Crystal	System	Theory	Remark	Result
amorphous AlN	Co on Al's site	DFT-HSE06	this method missed its lab check in oxides; a learned potential made the glass; only 3 of 6 sites gave a value; often inside a band	standard deviation over sites of the vertical charge transition level above the VBM, charge -1 to -2 0.46 eV
a-Si33.33O66.67 (at.%)	S_Si	DFT-HSE06	this method missed its lab check; a learned potential made the glass; HSE06 spreads holes too much in silica	standard deviation over sites of the vertical charge transition level above the VBM, charge +1 to 0 0.41 eV; standard deviation over sites of the vertical charge transition level above the VBM, charge 0 to +1 0.19 eV; standard deviation over sites of the vertical charge transition level above the VBM, charge -1 to 0 0.31 eV
a-Y40O60 (at.%)	H_O	DFT-HSE06	this method missed its lab check; a learned potential made the glass; only 2 of 6 sites gave a value	standard deviation over sites of the vertical charge transition level above the VBM, charge +1 to 0 0.26 eV; standard deviation over sites of the vertical charge transition level above the VBM, charge 0 to -1 0.38 eV
a-Hf16.67Si16.67O66.67 (at.%)	F_O	DFT-HSE06	this method missed its lab check; a learned potential made the glass	standard deviation over sites of the vertical charge transition level above the VBM, charge 0 to +1 0.85 eV; standard deviation over sites of the vertical charge transition level above the VBM, charge -1 to 0 1.32 eV